First-principles data

At the r2SCAN+rVV10 shifted to the HSE06 gap level, Sr3NaSb2H (Immm, No. 71) shows a refractive index na at 589 nm of 3.20, a refractive index for 589 nm light polarised parallel to the b-axis of 3.34 and a refractive index nc at 589 nm of 3.22.